Calculated properties

r2SCAN run on Au3C8Ge3Ta16 (space group Imm2) finished: unit cell volume (Z = 2) = 878.4 Å³
PET-OMat-S (machine-learned potential) run on B2 AgSc (space group Pm-3m) finished: unit cell volume = 40.61 Å³, number of atoms in the cell = 2
LDA run on NiSi2 (space group I4/mcm) finished: unit cell volume (12 atoms) = 142.5 Å³
r2SCAN run on O6SrV2 (space group Cmc21) finished: unit cell volume = 552.2 Å³, number of atoms in the cell = 36
EAM (force field) run on Fe2Ni2Pd3 (space group Cm) finished: unit cell volume (Z = 2) = 181.8 Å³
MS0 run on Cs3RbTeSSe4 (space group Cm) finished: unit cell volume = 795.7 Å³, number of formula units Z = 2
MACE-MPA-0 (machine-learned potential) run on Hg4S3Te5Zn4 (space group P3m1) finished: unit cell volume = 475.2 Å³, number of atoms in the cell = 16, volume per atom = 29.70 Å³
r2SCAN run on AgCa2In5Pd2 (space group P4/mbm) finished: unit cell volume = 447.8 Å³, number of formula units Z = 2
GAM run on TaMoRhCo (space group Fmmm) finished: unit cell volume (32 atoms) = 463.2 Å³
r²SCAN+rVV10 run on Cs4NaCuO2Se (space group P4/mmm) finished: unit cell volume = 288.8 Å³, number of formula units Z = 1, volume per atom = 32.09 Å³
PET-OMAD-S (machine-learned potential) run on Ag4AlLa2Zn (space group R-3m) finished: unit cell volume (hexagonal axes, Z = 3) = 521.8 Å³
r2SCAN run on As4Ba3Ir3NiRu2Sb2 (space group P1) finished: unit cell volume (15 atoms) = 338.6 Å³, volume per atom = 22.57 Å³
r²SCAN-L run on SrMgCu2Hg2 (space group P-3m1) finished: unit cell volume = 131.9 Å³, number of formula units Z = 1
r²SCANh run on BeN2Si (space group Pmc21) finished: unit cell volume (8 atoms) = 66.00 Å³
r2SCAN run on ScB3N4 (space group P-43m) finished: unit cell volume = 62.66 Å³, number of atoms in the cell = 8
r2SCAN run on Co2Mn3Si3 (space group P63/mcm) finished: unit cell volume = 189.9 Å³, number of atoms in the cell = 16